Calculated properties

TlCo2F6 in P1 by PBE+U => total spin moment 0.00 μB per formula unit
Zn3Ca5 in I4/mcm by r²SCAN => magnetic moment per formula unit 0.41 μB